Computed values

We ran r²SCAN+U on Fe2O9S2 (C2/m, monoclinic) and found that its E_hull is 5 meV per atom and its D_calc is 3.42 g/cm³.
We ran DFT-r2SCAN on Gd2HfO5 (Pnma, orthorhombic) and found that its E_hull is 49 meV per atom, its cohesive energy of the solid is 7.31 eV/atom, its D_calc is 8.09 g/cm³ and its formation energy per atom including spin-orbit coupling is -3.731 eV/atom.